Simulation summary

- YPtAu$_{2}$ (space group I-4m2, #119): r2SCAN unscreened plasma energy of the conduction electrons 4.86 eV, lowest bulk plasmon energy 12.08 eV, total solar absorptance of an opaque surface 46 %, visible light transmittance of a 10 nm film 22 %, width of the hyperbolic frequency range 0.00 eV, mean interband ε″ (800–2500 nm) 17
- Ba2ZnGa7 (space group P-4m2): r2SCAN unscreened plasma energy of the conduction electrons 3.97 eV, minimum Drude plasma frequency over polarization directions 2.79 eV, lowest bulk plasmon energy 12.03 eV, total solar absorptance of an opaque surface 39 %, visible light transmittance of a 10 nm film 18 %, width of the hyperbolic frequency range 0.00 eV
- ScHf$_{2}$Zr$_{3}$ (space group P-62m, #189): r2SCAN unscreened plasma energy of the conduction electrons 3.19 eV, minimum Drude plasma frequency over polarization directions 2.75 eV, lowest bulk plasmon energy 7.55 eV, total solar absorptance of an opaque surface 40 %, visible light transmittance of a 10 nm film 16 %, width of the hyperbolic frequency range 0.00 eV
- Ni$_{2}$RhSe$_{6}$ (space group C2/m, #12): r2SCAN+rVV10 unscreened plasma energy of the conduction electrons 3.26 eV, minimum Drude plasma frequency over polarization directions 2.63 eV, lowest bulk plasmon energy 21.34 eV, plasmonic FOM (−Re ε/Im ε) at 633 nm 0.31, total solar absorptance of an opaque surface 41 %, visible light transmittance of a 10 nm film 26 %
- SrCaLa2Se4 (space group P2/m): r2SCAN+rVV10 unscreened plasma energy of the conduction electrons 3.74 eV, minimum Drude plasma frequency over polarization directions 3.25 eV, lowest bulk plasmon energy 1.56 eV, width of the transparency window above the plasmon 0.00 eV, total solar absorptance of an opaque surface 62 %, visible light transmittance of a 10 nm film 82 %
- ScCuGa$_{2}$ (space group Cmcm, #63): r2SCAN unscreened plasma energy of the conduction electrons 5.21 eV, minimum Drude plasma frequency over polarization directions 2.96 eV, lowest bulk plasmon energy 14.22 eV, total solar absorptance of an opaque surface 40 %, visible light transmittance of a 10 nm film 25 %, width of the hyperbolic frequency range 0.00 eV
- TiCuGe$_{2}$ (space group P4/nmm, #129): r2SCAN unscreened plasma energy of the conduction electrons 4.22 eV, minimum Drude plasma frequency over polarization directions 3.51 eV, lowest bulk plasmon energy 18.07 eV, total solar absorptance of an opaque surface 42 %, visible light transmittance of a 10 nm film 17 %, width of the hyperbolic frequency range 0.00 eV
- Au$_{4}$Ga$_{4}$Sn$_{3}$ (space group Immm, #71): r2SCAN unscreened plasma energy of the conduction electrons 6.53 eV, minimum Drude plasma frequency over polarization directions 5.42 eV, lowest bulk plasmon energy 13.17 eV, plasmonic FOM (−Re ε/Im ε) at 633 nm 1.1, total solar absorptance of an opaque surface 20 %, visible light transmittance of a 10 nm film 13 %